DFT results

MgAg7Zn2Sb2 [Cmmm, no. 65] by r²SCAN → conventional cell volume (24 atoms) 451.9 Å³, volume per atom 18.83 Å³
HgBe2Te3 [Cc, no. 9] by HSEsol → conventional cell volume (Z = 4) 606.5 Å³
Li2InPb [Fm-3m, no. 225] by PBEsol → conventional cell volume 321.1 Å³, number of formula units Z 4, volume per atom 20.07 Å³
BN [P6_3/mmc, no. 194] by r²SCAN+rVV10 → conventional cell volume (Z = 2) 35.65 Å³
TiTaMo2 [P4/mmm, no. 123] by PET-OMAD-S (machine-learned potential) → conventional cell volume (4 atoms) 63.34 Å³, volume per atom 15.84 Å³
Tl2HfSe3 [P2_1/m, no. 11] by HSE06 → conventional cell volume 352.9 Å³, number of atoms in the cell 12
La4NiPdN4 [Cmmm, no. 65] by PET-OMat-S (machine-learned potential) → conventional cell volume (Z = 2) 351.5 Å³, volume per atom 17.58 Å³
In3AlAs2P2 [P3m1, no. 156] by mBEEF → conventional cell volume 205.6 Å³, number of formula units Z 1, volume per atom 25.70 Å³
Zr6Si2B [P-62m] by r²SCAN → conventional cell volume (Z = 1) 168.5 Å³
Co2Sn3Te3 [R-3, no. 148] by r²SCAN → conventional cell volume (hexagonal axes) 2288 Å³, number of atoms in the cell 96
Ca7Mn3F20 [P2/m, no. 10] by r²SCAN+U → conventional cell volume 385.2 Å³, number of formula units Z 1
orthorhombic perovskite NdRuO3 by r²SCAN → conventional cell volume 244.4 Å³, number of formula units Z 4
MgHf2In [P4/mmm, no. 123] by PET-OMat-S (machine-learned potential) → conventional cell volume 85.67 Å³, number of formula units Z 1, volume per atom 21.42 Å³
PdSbP [P2_13, no. 198] by r²SCAN → conventional cell volume 231.2 Å³, number of formula units Z 4
Mg3Zr2O7 [Cmcm, no. 63] by r²SCAN → conventional cell volume 572.6 Å³, number of formula units Z 4
TiMoCN [P3m1, no. 156] by PBE → conventional cell volume 40.94 Å³, number of formula units Z 1
TiV [Imma, no. 74] by LAK → conventional cell volume 127.8 Å³, number of formula units Z 4
Rb4SnSiTe6 [P1, no. 1] by r²SCAN+rVV10 → conventional cell volume 496.1 Å³, number of atoms in the cell 12
MgMnO2 [P3m1, no. 156] by PBEsol (remark: not the ground state) → conventional cell volume 50.43 Å³, number of formula units Z 1
Li3SiB3O8 [P2, no. 3] by r²SCAN → conventional cell volume 122.8 Å³, number of formula units Z 1
Cs3Fe2W9O30 [P1] by r²SCAN+U → conventional cell volume 676.3 Å³, number of atoms in the cell 44
Ni3Au2Zn3 [P-4m2, no. 115] by revTPSS → conventional cell volume (Z = 1) 102.4 Å³, volume per atom 12.80 Å³
CuCdAlS3 [Cm, no. 8] by r²SCAN+SOC → conventional cell volume 245.4 Å³, number of formula units Z 2
In2Al2NP3 [P3m1, no. 156] by r²SCAN → conventional cell volume 162.8 Å³, number of formula units Z 1
FeB [I41/amd] by PBE → conventional cell volume 128.2 Å³, number of formula units Z 8, volume per atom 8.010 Å³
HfTiSnO6 [P312, no. 149] by HSE06 → conventional cell volume 102.5 Å³, number of formula units Z 1, volume per atom 11.39 Å³
SiGe7 [P-43m] by LDA → conventional cell volume 178.4 Å³, number of formula units Z 1
Y3Mg2Ga [C2/m, no. 12] by HSE06 → conventional cell volume 307.7 Å³, number of atoms in the cell 12
Ba5CaO6 [C2/m, no. 12] by HSE06 → conventional cell volume 476.6 Å³, number of formula units Z 2
MgZnO2 [C2/m] by PET-OMAD-S (machine-learned potential) → conventional cell volume (16 atoms) 152.7 Å³
TiW2 [I4/mmm, no. 139] by r²SCAN → conventional cell volume 95.58 Å³, number of formula units Z 2
GaIn4As3P2 [R3m] by HSEsol → conventional cell volume (hexagonal axes, 30 atoms) 765.8 Å³